Simulation summary

r2SCAN+rVV10 and r2SCAN gives magnesium zinc telluride (MgZnTe2) (P-4m2) an electron Fröhlich coupling constant of 0.402, a stabilisation energy of the electron polaron of 12 meV, an electron-polaron mass m_pol of 0.17 m_0, a Frohlich coupling strength for holes of 0.810, a polaronic binding energy of a hole of 24 meV and an effective LO phonon energy ħω_LO of 29 meV.